Simulation summary

r²SCAN gives low-cristobalite AlPO4 (C2221) a volume of the conventional unit cell (24 atoms) of 353.4 Å³ and a volume per atom of 14.72 Å³. LDA gives AlI3 (P21/c) a volume of the conventional unit cell (16 atoms) of 596.8 Å³ and a volume per atom of 37.30 Å³.